Crystal, Space group, Functional, Maximum absolute site-projected moment within Cu spheres [μB]
Ca2Cl9CuRb3, C2/m, HSE06, 0.71